Computed values

compound	space group	functional	remark	density of states within about 0.4 eV of the Fermi level [states/eV per atom]
Nb2VW9	Immm	DFT-r2SCAN	doubtful: the average over energy may be far from the value at the Fermi level itself, and can even change the other way	0.415